Calculations on Ti$_{2}$CSe in P6$_{3}$/mmc, #194 with DFT-r2SCAN yield a net moment of 0.00 μB/formula unit.

With DFT-r2SCAN, we obtain for scandium tungsten boride (Sc$_{2}$WB$_{6}$) in P6/mmm, #191 a magnetic moment per formula unit of 0.00 μB.

Calculations on Rb2NaMoCl6 in P-6m2 with DFT-r2SCAN yield a magnetic moment of 0.00 μB/formula unit.

With rev-vdW-DF2, we obtain for yttrium cobalt boride (YCo$_{3}$B$_{2}$) in P6/mmm, #191 a magnetic moment per formula unit of 0.00 μB.

With r2SCAN+rVV10, we obtain for scheelite SrWO4 in I41/a a total magnetic moment of 0.00 μB per formula unit.

Calculations on TbRhSb in P63mc with DFT-r2SCAN (remark: 4f moments left out) yield a net magnetic moment of 0.00 μB per formula unit.

Calculations on yttrium niobium nitride (YNbN$_{2}$) in R-3m, #166 with DFT-r2SCAN yield a total spin moment of 0.00 μB/formula unit.

Calculations on potassium silver vanadium oxide (K$_{2}$Ag$_{2}$V$_{2}$O$_{7}$) in C2/m, #12 with r2SCAN+U yield a total spin moment per formula unit of 0.00 μB.

With DFT-r2SCAN, we obtain for the Ca-Pd compound Ca$_{2}$Pd$_{7}$ in R-3m, #166 a total magnetic moment per formula unit of 0.44 μB.

With r2SCAN+rVV10, we obtain for ZnB₄Sb₃ in P2 a magnetic moment of 0.00 μB per formula unit.

With DFT-r2SCAN, we obtain for the La-Co-Sn compound La$_{2}$Co$_{2}$Sn in C2/c, #15 a net magnetic moment of 0.00 μB per formula unit.

Calculations on cesium barium iodide (CsBaI$_{3}$) in Pnma, #62 with DFT-r2SCAN yield a net magnetic moment of 0.00 μB/formula unit.

Calculations on barium lead iron oxide (BaPbFe$_{4}$O$_{8}$) in P312, #149 with r2SCAN+U yield a net magnetic moment of 0.00 μB per formula unit.

Calculations on the Ca-Ag-Pb compound Ca$_{3}$Ag$_{4}$Pb$_{2}$ in P-6m2, #187 with DFT-r2SCAN yield a magnetic moment per formula unit of 0.00 μB.

With r2SCAN+rVV10, we obtain for the Mo-Fe-Co compound MoFeCo$_{3}$ in P1, #1 (remark: another spin order may be lower) a total magnetic moment per formula unit of 7.29 μB.

Calculations on the Sm-Hg-In compound SmHgIn$_{6}$ in P4/mmm, #123 with DFT-r2SCAN (remark: 4f moments left out) yield a net magnetic moment of 0.00 μB/formula unit.

With DFT-r2SCAN, we obtain for manganese indium tantalum oxide (Mn$_{2}$InTaO$_{6}$) in R3, #146 a total spin moment of 0.00 μB/formula unit.

With BEEF-vdW, we obtain for Mn4FeRu3Ni4Sn4 in P-43m (remark: another spin order may be lower) a net magnetic moment of 19.02 μB per formula unit.

Calculations on lanthanum tin iodide (La$_{4}$Sn$_{2}$I$_{3}$) in P-3m1, #164 with optB86b-vdW yield a magnetic moment of 0.00 μB per formula unit.

Calculations on the Pu-Co-Al compound PuCoAl in P-62m, #189 with DFT-r2SCAN yield a magnetic moment per formula unit of 4.4 μB.

Calculations on the Mo-Ni-Rh compound MoNi$_{6}$Rh$_{2}$ in P-31m, #162 with DFT-PBE yield a magnetic moment of 0.87 μB/formula unit.

Calculations on CoSnF7 in P42/mmc with r2SCAN+U+rVV10 yield a magnetic moment of 0.00 μB per formula unit.

With DFT-HSE06, we obtain for the Zr-Ir-Pt-Ni compound ZrIrPtNi in Pmmm, #47 (remark: another spin order may be lower) a total spin moment of 0.82 μB/formula unit.

Calculations on TbMgNi2Sb2 in P-4m2 with DFT-r2SCAN (remark: 4f moments left out) yield a net magnetic moment per f.u. of 0.00 μB.